Calculated properties

SCAN gives NaBiTc2O6 (space group #155) a cell volume (hexagonal axes) of 352.5 Å³ and a number of formula units Z of 3.

r2SCAN gives BeSiN2 (beryllium silicon nitride) (space group #31) a cell volume (Z = 2) of 68.01 Å³.

r2SCAN predicts that LaAgAu (space group Pnma) has a cell volume (Z = 4) of 289.9 Å³.

PBE gives LaC4 (space group Pbam) a cell volume of 221.8 Å³, a number of formula units Z of 4 and a volume per atom of 11.09 Å³.

PET-OMAD-S (machine-learned potential) gives KC (space group Immm) a cell volume of 203.6 Å³ and a number of atoms in the cell of 8.

HSE06 gives K3PtH6 (space group P-3m1) a cell volume of 218.4 Å³ and a number of formula units Z of 1.

PBE predicts that Cu2NiSn (space group #63) has a cell volume of 223.8 Å³ and a number of atoms in the cell of 16.

vdW-DF3-opt2 gives ErBiW2O9 (space group #62) a cell volume of 708.8 Å³ and a number of atoms in the cell of 52.

PBEsol gives Al4Sb2AsP (space group #111) a cell volume (8 atoms) of 201.3 Å³.

r2SCAN predicts that CsK2Au7 (space group #65) has a cell volume of 551.2 Å³ and a number of formula units Z of 2.

r2SCAN gives Y3Mg3RhAu2 (space group #189) a cell volume (Z = 1) of 198.8 Å³.

r2SCAN gives HoVO4 (space group P21/c) a cell volume of 292.6 Å³ and a number of formula units Z of 4.

PET-OMat-S (machine-learned potential) predicts that RuCo2Ni (space group R3m) has a cell volume (hexagonal axes) of 141.5 Å³ and a number of atoms in the cell of 12.

PET-MAD-S 1.6 (machine-learned potential) predicts that SO3 (sulfur trioxide) (space group #167) has a cell volume (hexagonal axes, 24 atoms) of 183.1 Å³.

SevenNet-l3i5 (machine-learned potential) gives PrSF (space group #129) a cell volume (Z = 2) of 111.8 Å³ and a volume per atom of 18.63 Å³.

r2SCAN predicts that Y4Cu3AgSn2 (space group #8) has a cell volume of 438.1 Å³ and a number of atoms in the cell of 20.